Calculated properties

compound, symmetry, case, functional, remark, result
K₂Zr(BO₃)₂, "R3̄m, rhombohedral", point defect Nd(K), r²SCAN with HSE06 band edges, further charges may be stable, emission width at 300 K (hole capture at charge +1) 0.70 eV
NaIn₂AlF₆, "Fm3̄m, cubic", -, r²SCAN, -, distance to the next valence band 0.00 eV